Simulation summary

According to r2SCAN meta-GGA, La3NbSn5 (P63/mcm) has a cell volume V (Z = 2) of 502.0 Å³ and a volume per atom of 27.89 Å³.
At the PET-OMat-S (machine-learned potential) level, Zn3SSeTe (Imm2, orthorhombic) shows a cell volume (12 atoms) of 291.7 Å³.
At the r2SCAN meta-GGA level, BaPt2P (Fddd) shows a conventional cell volume (32 atoms) of 837.3 Å³ and a volume per atom of 26.16 Å³.
At the DFT (PBE) level, the gold indium telluride AuInTe2 (I4/mcm, tetragonal) shows a volume of the unit cell (Z = 4) of 433.9 Å³.
At the r2SCAN meta-GGA level, Cu2CdGeTe2S2 (C2) shows a unit cell volume (Z = 2) of 381.6 Å³.
At the PBE+U level, α-GdB3O6 shows a volume of the conventional unit cell (40 atoms) of 406.0 Å³.
According to r2SCAN meta-GGA, Cs2Ru4AsP3 (Amm2) has a volume of the conventional unit cell of 467.5 Å³, a number of formula units Z of 2 and a volume per atom of 23.37 Å³.
At the AM05 level, Sr2PbO4 (P21/m) shows a cell volume V of 266.3 Å³, a number of formula units Z of 2 and a volume per atom of 19.02 Å³.
At the r2SCAN meta-GGA level, the strontium copper cadmium antimonide SrCu2CdSb2 (P-3m1, trigonal) shows a cell volume of 137.0 Å³ and a number of formula units Z of 1.
At the r2SCAN meta-GGA level, Na3Ca2SbS6 (C2/m, monoclinic) shows a unit-cell volume of 537.1 Å³, a number of atoms in the cell of 24 and a volume per atom of 22.38 Å³.
At the rVV10 level, CAl4Cl6O (R3m, rhombohedral) shows a unit cell volume (hexagonal axes, 36 atoms) of 934.9 Å³.
According to HSE06 hybrid DFT, spinel MnRh2O4 has a cell volume of 635.0 Å³, a number of atoms in the cell of 56 and a volume per atom of 11.34 Å³.
At the r2SCAN+rVV10 level, Na2PHS4 (Pmn2_1, orthorhombic) shows a cell volume V (16 atoms) of 364.3 Å³.
According to DFT-LDA, CaZn3 intermetallic (Pm-3m, cubic) has a unit cell volume of 67.67 Å³ and a number of atoms in the cell of 4.
According to DFT-LDA, Ge2SbBiS5 (P3m1) has a unit cell volume (9 atoms) of 192.5 Å³ and a volume per atom of 21.38 Å³.
At the DFT (PBEsol) level, ordered Ga0.5Al0.5As0.5Sb0.5 (Pmm2, orthorhombic) shows a unit-cell volume (4 atoms) of 103.3 Å³.